A-site-ordered perovskite Cu₃Fe₄LaO₁₂ / r2SCAN+U / La RMS displacement per axis at 298 K 0.061 Å / Cu RMS displacement per axis at 298 K 0.060 Å / Fe RMS displacement per axis at 298 K 0.062 Å / O RMS displacement per axis at 298 K 0.070 Å
pyrochlore yttrium dititanate, holes / r2SCAN with spin–orbit coupling / thermoelectric power (TEP) at 900 K with doping of 1e+18 per cubic centimetre 808 μV/K / thermoelectric power (TEP) at 900 K with doping of 1e+19 per cubic centimetre 610 μV/K / thermoelectric power (TEP) at 900 K with doping of 1e+20 per cubic centimetre 412 μV/K / thermoelectric power (TEP) at 900 K with doping of 1e+21 per cubic centimetre 212 μV/K
zinc tungstate (space group C2/c) / hybrid DFT (HSE06) / electronic part of the relative permittivity (εel) 4.01 / optical refractive index 2.00 / birefringence 0.280 / reflectance in the transparent region below the gap 0.111 / optical polarizability 8.44 Å³ per formula unit [measured: ZnWO4 (P2/c): refractive index = 2.19 (single crystal, at 633 nm)]
Sn₃Te (space group P4/mmm) / r2SCAN+rVV10 / number of electrons in occupied 5p states per Te atom 4.2 / occupied Te 5p band centre relative to EF -3.44 eV
FeMnO₁₂V₄ (space group C2), neutral missing Fe atom (Va_Fe), Fe-rich conditions / r2SCAN+U / change in total magnetic moment -2 μB
tetragonal NbRu / DFT (r2SCAN) / ratio of absorption cross-section to particle volume for a small sphere suspended in water at wavelengths of 400 to 700 nm 7.5 μm²/μm³ / ratio of absorption cross-section to particle volume for a small sphere suspended in water at wavelengths of 700 to 1350 nm 4.9 μm²/μm³
IrNaTe₂ (space group P6₃/mmc), (0001)-plane biaxial strain: +1.5%, cell clamped out of plane / DFT (r2SCAN) / calculated direct gap Eg,dir 0.856 eV
FeO₆ScSr₃ (space group R-3c) / r2SCAN+U / vibrational contribution to the free energy at 50 K 54 meV per atom / vibrational contribution to the free energy at 100 K 52 meV per atom / vibrational contribution to the free energy at 200 K 42 meV per atom / vibrational contribution to the free energy at 298 K 23 meV per atom / vibrational contribution to the free energy at 600 K -74 meV per atom / vibrational contribution to the free energy at 1000 K -259 meV per atom
sodium cerate (space group C2/m) / DFT (r2SCAN) / formation enthalpy -2.67 eV/atom
AlGe₃Hf₂ (space group Amm2) / DFT (r2SCAN) / principal EFG component Vzz at the Al site -2.04 ×10²¹ V/m² / (Vxx − Vyy)/Vzz at the Al site 0.03 / magnitude of e²qQ/h at the Al site 7.22 MHz / highest zero-field quadrupole resonance frequency of the Al nuclei 2.16 MHz
CaO₄V₂ (space group P2₁/c) / r2SCAN+U / K0 183 GPa
orthorhombic GeS (space group Pnma), electrons / PBEsol on HSE06 bands with spin–orbit coupling / DOS effective mass including valley degeneracy at room temperature 1.5 mₑ / effective density of states (300 K) 4.4 ×10¹⁹ per cm³ / modeled Seebeck coefficient at a carrier concentration of 1 × 10¹⁸ cm⁻³ and 300 K -510 μV/K / modeled maximum power factor at room temperature 12 μW/(cm K²) / electronic part of the relative permittivity (εel) 10.8 / low-frequency dielectric constant ε(0) 18.7